DFT results

vdW-DF3-opt2 run on HfBe2 (#191) (remark: without LO-TO splitting) finished: highest optical phonon frequency at Γ = 621 cm⁻¹
r2SCAN run on Rh4Ga3Ge (#123) finished: mean atoms-in-molecules (AIM) charge on Rh = -0.59 e, mean atoms-in-molecules (AIM) charge on Ga = 0.64 e, mean atoms-in-molecules (AIM) charge on Ge = 0.42 e
HSE06 run on zinc-blende SiGe (F-43m), B on Ge's site next to a vacancy of Si, an ordered alloy finished: binding energy Eb for B_{Ge}^{-1} + V_{Si}^{+1} + h⁺ ⇌ (B_{Ge}-V_{Si})^{+1} (> 0 is attractive) = 0.45 eV, binding energy Eb for B_{Ge}^{-1} + V_{Si}^{+1} ⇌ (B_{Ge}-V_{Si})^{0} (> 0 is attractive) = 0.31 eV, binding energy Eb for B_{Ge}^{-1} + V_{Si}^{0} ⇌ (B_{Ge}-V_{Si})^{-1} (> 0 is attractive) = 0.02 eV, binding energy Eb for B_{Ge}^{-1} + V_{Si}^{-1} ⇌ (B_{Ge}-V_{Si})^{-2} (> 0 is attractive) = -0.48 eV
r2SCAN run on IrPtSn2 (#51) finished: volume = 19.9 Å³ per atom
r²SCAN + spin-orbit coupling run on MoGe2 (#62) (remark: The undoped crystal's own electrons and holes change the coefficient by 10 μV/K or more up to 10²¹ per cm³ at 300 K, up to 10²¹ at 600 K and up to 10²¹ at 900 K, and the second set's often at heavier doping and lower temperature too. Those values, of which some even have their sign reversed, hang on the overlap, and on giving electrons and holes the same relaxation time) finished: S (undoped, 300 K) = 3 μV/K, S (undoped, 600 K) = 1 μV/K
PBEsol run on MgCd2Te3 (#36), uniaxial strain ∥ [001]: -0.75% finished: strain energy = 0.295 meV/atom, tension-positive uniaxial stress = -0.370 GPa
HSE06 run on Bi4NbO8Br (#60), Br vacancy (remark: By its imaginary polar vibration the perfect crystal would distort at 0 K, and these numbers are for the undistorted form) finished: (+1/0) level relative to the valence band maximum = 2.79 eV, (+1/0) level's depth below the conduction band minimum = 0.00 eV
r²SCAN with HSE06 band edges run on Na4MgTeO6 (#5), Sb substituting for Te, growth conditions giving the lowest defect formation energy (remark: further charges may be stable) finished: formation energy E_f of the defect with charge +1 for a Fermi level at the top of the valence band = 0.69 eV, formation energy E_f of the defect with charge 0 for a Fermi level at the top of the valence band = 0.62 eV, formation energy E_f of the defect with charge -1 for a Fermi level at the top of the valence band = 2.62 eV
r²SCAN+U run on Li2CoCl4 (#10) finished: volume = 19.1 Å³ per atom
r2SCAN run on Pd2CuAl3 (P-3m1), (11-20) surface, 6.4 Å film finished: calculated bandgap = 0.00 eV
HSE06 with r²SCAN's spin-orbit shift run on 1L-HfNCl/1L-PtTeS finished: calculated Eg(PtTeS) = 1.23 eV, calculated Eg(HfNCl) = 3.37 eV
r²SCAN+rVV10 run on C9H7FeO4 (#2) finished: electron effective mass along a direction 15° from [10−1] = 5.5 m0, conduction-band effective mass 25° off the ac-plane normal = 10 m0
r²SCAN+U run on CaFe(SO4)2 (#12) finished: per-atom electron population of the occupied Fe(3d) states = 6.1, centre of gravity of the occupied Fe 3d states with respect to the top of the valence band = -3.39 eV, per-atom electron population of the occupied S(3p) states = 1.2, centre of gravity of the occupied S 3p states with respect to the top of the valence band = -7.78 eV, per-atom electron population of the occupied O(2p) states = 5.0, centre of gravity of the occupied O 2p states with respect to the top of the valence band = -4.55 eV
r2SCAN run on In7Ga2Sn2 (#12) finished: lightness in the CIE L*a*b* color space = 95, CIE 1976 a* coordinate = 0.00, color parameter b* = 0.00, CIELAB chroma C* = 0.00
PBEsol run on Ti4SiCN2 (#25), lattice parameters set to Mo4SiCN2 values finished: average DOS within approximately ±0.2 eV of the Fermi level = 0.549 states/eV per atom
PET-OMAD-S (machine-learned potential) run on Sc2SiS (#166) finished: bulk modulus B0 = 82 GPa